First-principles data

We ran HSE06+D3 on C4H16B5NO11 [P1] (+0.75% biaxial strain in the (001) plane) and found that its longest B bond length in the first coordination shell is 1.481 Å.